DFT results

| formula | symmetry | functional | remark | result | expt. |
|---|---|---|---|---|---|
| monoclinic Ba₅(AsO₄)₃S | P2₁/m | r²SCAN | - | energy above hull 64 meV/atom; cohesive energy 5.07 eV/atom; density 4.99 g/cm³ | - |
| monoclinic C₁₅H₉ClO | P2₁ | r2SCAN+rVV10 | - | energy above hull 230 meV/atom; cohesive energy 5.45 eV/atom; density 1.52 g/cm³ | - |
| triclinic CaMn₂Si₄O₁₂ | P1 | r2SCAN+U | - | energy above hull 51 meV/atom; density 3.50 g/cm³ | - |
| NaPt2Se3 | P-3m1 | r²SCAN | - | energy above hull 0.0 meV/atom; cohesive energy 4.01 eV/atom; density 7.83 g/cm³; formation energy with spin-orbit coupling -0.655 eV/atom | - |
| C8H9F8N4NiP | P4/nmm | r2SCAN+rVV10 | - | energy above hull 182 meV/atom; cohesive energy 4.70 eV/atom; density 2.24 g/cm³ | - |
| monoclinic C₂₇H₁₈Br₂ | C2 | r2SCAN+rVV10 | - | energy above hull 206 meV/atom; cohesive energy 5.31 eV/atom; density 1.56 g/cm³ | - |
| monoclinic C₄H₁₄Br₄N₂Pd | P2₁/c | r2SCAN+rVV10 | - | energy above hull 40 meV/atom; cohesive energy 3.71 eV/atom; density 3.06 g/cm³ | - |
| monoclinic CaCuTeO₅ | C2/c | r2SCAN+U | - | energy above hull 43 meV/atom; density 5.17 g/cm³; formation energy with spin-orbit coupling -1.698 eV/atom | - |
| monoclinic FrCaAsO₄ | P2₁/m | r²SCAN | - | energy above hull 0.0 meV/atom; density 4.97 g/cm³; formation energy with spin-orbit coupling -2.225 eV/atom | - |
| rhombohedral Li₂AgBiCl₆ | R3 | r²SCAN | - | energy above hull 2 meV/atom; cohesive energy 3.02 eV/atom; density 3.89 g/cm³; formation energy with spin-orbit coupling -1.370 eV/atom | - |
| triclinic C₁₃H₂₂O | P1̄ | r2SCAN+rVV10 | - | energy above hull 133 meV/atom; cohesive energy 4.43 eV/atom; density 1.10 g/cm³ | - |
| triclinic C₁₃H₁₀IN₃O₇ | P1̄ | r2SCAN+rVV10 | - | energy above hull 399 meV/atom; cohesive energy 4.93 eV/atom; density 2.03 g/cm³; formation energy with spin-orbit coupling -0.239 eV/atom | - |
| monoclinic PdTe₂O₅ | C2/c | r2SCAN+rVV10 | - | energy above hull 72 meV/atom; cohesive energy 3.88 eV/atom; density 6.30 g/cm³; formation energy with spin-orbit coupling -0.908 eV/atom | - |
| tetragonal Fr₂NiBr₅ | I4mm | r2SCAN+U+rVV10 | - | energy above hull 106 meV/atom; density 5.00 g/cm³; formation energy with spin-orbit coupling -1.188 eV/atom | - |
| SrHf(BO3)2 | R-3 | r²SCAN | - | energy above hull 0.0 meV/atom; cohesive energy 6.96 eV/atom; density 5.25 g/cm³; formation energy with spin-orbit coupling -3.200 eV/atom | - |
| monoclinic K₂NpCl₆ | C2/m | r2SCAN+U | - | energy above hull 14 meV/atom; density 3.10 g/cm³ | - |
| trigonal TlPmGeCl₆ | P3̄1c | r2SCAN+rVV10 | 4f levels left out | energy above hull 90 meV/atom; density 3.76 g/cm³; formation energy with spin-orbit coupling -1.728 eV/atom | - |
| Nb3O7F | Cmmm | r²SCAN | - | energy above hull 76 meV/atom; cohesive energy 6.53 eV/atom; density 4.35 g/cm³ | density = 4.37 g/cm³ (orthorhombic, calculated from X-ray cell) |
| Mn2(AsO4)(OH) | Pnnm | r2SCAN+U | - | energy above hull 0.0 meV/atom; density 3.74 g/cm³ | density = 3.76 g/cm³ (eveite) |
| orthorhombic Pb₂US₄ | Pbam | r2SCAN+rVV10 | - | energy above hull 33 meV/atom; cohesive energy 4.63 eV/atom; density 6.99 g/cm³; formation energy with spin-orbit coupling -1.057 eV/atom | - |
| C12H6F2N2O2 | P-1 | r2SCAN+rVV10 | - | energy above hull 323 meV/atom; cohesive energy 5.43 eV/atom; density 1.71 g/cm³ | - |
| orthorhombic ordered Mg₀.₅Hg₀.₅S | Pmc2₁ | r²SCAN | - | energy above hull 35 meV/atom; cohesive energy 2.94 eV/atom; density 4.94 g/cm³; formation energy with spin-orbit coupling -0.930 eV/atom | - |
| orthorhombic ZnNiTiO(PO₄)₂ | Pnma | r2SCAN+U | - | energy above hull 44 meV/atom; density 3.84 g/cm³ | - |
| FrCoAlF6 | Imma | r2SCAN+U | - | energy above hull 0.0 meV/atom; density 5.29 g/cm³; formation energy with spin-orbit coupling -3.249 eV/atom | - |